Computed values

## orthorhombic Cu₃InSn₃Bi (Pmm2, No. 25), at 1.5 GPa
DFT-r2SCAN results
maximum distance from Cu to its first-shell neighbors: 2.851 Å
dilatation ΔV/V: -2.594 %

## monoclinic Sc₂CuAgSn₂S₆ (Cm, No. 8), +1% uniaxial strain along [100]
DFT-r2SCAN results
maximum distance from Cu to its first-shell neighbors: 2.377 Å
⟨ε⊥⟩: -0.167 %

## monoclinic Cu₂NiSiO₄ (P2/m, No. 10), -1.6% uniaxial strain along [001]
DFT-HSE06 results
maximum distance from Cu to its first-shell neighbors: 1.850 Å
⟨ε⊥⟩: 0.560 %

## Pd5AuCu8 (Amm2), at 5 GPa
DFT-r2SCAN results
maximum distance from Cu to its first-shell neighbors: 2.831 Å
dilatation ΔV/V: -2.694 %